Calculated properties

Within r2SCAN with HSE06 band edges, interstitial Y in Y3Au3Sb4 in I-43d (in the growth that favours it most) is found to have a formation energy with the Fermi level at midgap of 4.46 eV.
Within r2SCAN+rVV10 with HSE06 band edges, an AlInP2 (100) [P-4m2] [zincblende (110)]/SrTiO3 (110) [Pm-3m] stack is found to have an Ev(film) - Ev(substrate) of 3.14 eV and an Ec(film) - Ec(substrate) of 1.99 eV.